Simulation summary

| formula | space group | functional | result |
|---|---|---|---|
| CaCl6Ti | R-3 | TPSSh | unit cell volume (hexagonal axes, 24 atoms) 643.8 Å³ |
| Bi2CaRh | P4/nmm | r²SCAN | unit cell volume 206.5 Å³; number of formula units Z 2 |
| Ga4AlP5 | Imm2 | PBE+D3 | unit cell volume (20 atoms) 417.3 Å³; volume per atom 20.86 Å³ |
| lithium orthoantimonate | I4/mmm | GGA-PBEsol | unit cell volume 146.9 Å³; number of atoms in the cell 16; volume per atom 9.184 Å³ |
| CsTlCu2O2 | P-4 | r2SCAN+U | unit cell volume (Z = 4) 538.3 Å³; volume per atom 22.43 Å³ |
| Mo2P4TaW | P-6m2 | WC | unit cell volume 143.0 Å³; number of atoms in the cell 8 |
| iron monostannide | P6/mmm | MACE-MPA-0 (machine-learned potential) | unit cell volume 107.2 Å³; number of formula units Z 3; volume per atom 17.86 Å³ |
| Pb3Ge7 | Cm | optB88-vdW | unit cell volume 594.4 Å³; number of atoms in the cell 20; volume per atom 29.72 Å³ |
| C8H4As2 | P21/c | HSE06+D3 | unit cell volume (28 atoms) 438.9 Å³; volume per atom 15.68 Å³ |
| BaSr2Mg3O6 | C2 | r²SCAN | unit cell volume 379.9 Å³; number of formula units Z 2 |
| CSi2SrW2 | P4/mmm | SOGGA11 | unit cell volume 102.2 Å³; number of atoms in the cell 6 |
| Hf3O8W | P2/m | LDA | unit cell volume 141.9 Å³; number of atoms in the cell 12 |